Q: What does r2SCAN+SOC give for a (010) slab of In3Ga2As4Sb (space group Cm) (slab thickness = 4.2 Å) (remark: doubtful: it includes the strain energy of another functional's geometry)?
A: The surface formation energy is 0.46 J m⁻².

Task: estimate the r2SCAN+rVV10 result for δ-Sb2Te.
Answer: directionally averaged linear thermal expansion coefficient αL at 100 K 13.5 ×10⁻⁶ K⁻¹, directionally averaged linear thermal expansion coefficient αL at 200 K 14.5 ×10⁻⁶ K⁻¹, directionally averaged linear thermal expansion coefficient αL at room temperature 14.7 ×10⁻⁶ K⁻¹, directionally averaged linear thermal expansion coefficient αL at 400 K 14.7 ×10⁻⁶ K⁻¹ and directionally averaged linear thermal expansion coefficient αL at 500 K 14.7 ×10⁻⁶ K⁻¹

Task: estimate the PBEsol result for lithia (space group P42/mnm) (initial symmetry Pnnm).
Answer: wavenumber of the lowest-lying optical phonon at the Brillouin zone centre (negative if imaginary) 148.7 1/cm, Tr(κL)/3 at room temperature 19.09 W/(m K), in-plane (⊥ c) lattice thermal conductivity at room temperature 15.48 W/(m K), lattice thermal conductivity parallel to c (300 K) 26.32 W/(m K) and orientation-averaged phonon thermal conductivity at room temperature for isotopically pure material 19.69 W/(m K)

Q: What does r2SCAN shifted to the HSE06 gap give for silver dimolybdate (space group C2/m)?
A: The refractive index at 589 nm in a direction 14° from the a axis is 2.11, the index of refraction for b-polarized light (589 nm) is 2.31 and the refractive index at 25° from [001] at a wavelength of 589 nm is 2.39.